Simulation summary

| formula | space group | functional | result |
|---|---|---|---|
| HfSiCSn | P3m1 | HISS | volume of the unit cell 74.14 Å³; number of formula units Z 1; volume per atom 18.53 Å³ |
| L12 AgCu3 | Pm-3m | DFT (PBEsol) | conventional cell volume (4 atoms) 51.25 Å³ |
| SnZnNa2Cl6 | R3 | r2SCAN+SOC | cell volume (hexagonal axes, 30 atoms) 747.9 Å³ |
| indium β-alumina (Al11InO17) | - | PET-OMat-S (machine-learned potential) | unit-cell volume (Z = 2) 638.3 Å³ |
| NiCdSe2 | R3m | DFT (PBE) | unit cell volume (hexagonal axes, Z = 3) 288.6 Å³ |
| Al8Fe4Hf | I4/mmm | DFT (PBEsol) | unit-cell volume 355.1 Å³; number of formula units Z 2 |
| ZrCu5 | F-43m | r2SCAN meta-GGA | volume of the conventional unit cell 317.8 Å³; number of atoms in the cell 24 |
| BiAgMg2 | P4/mmm | r2SCAN meta-GGA | cell volume V (Z = 1) 88.28 Å³; volume per atom 22.07 Å³ |
| CSi2 | I4_1/amd | DFT (PBEsol) | unit cell volume (Z = 4) 154.9 Å³ |
| La3CdO | Pm-3m | SG4 | unit cell volume (Z = 1) 125.5 Å³; volume per atom 25.10 Å³ |
| IrPd3 | I4/mmm | r2SCAN meta-GGA | unit cell volume (Z = 2) 117.1 Å³ |
| GaK2F5 | P4/mmm | PBEsol+D3(BJ) | conventional cell volume (8 atoms) 130.8 Å³ |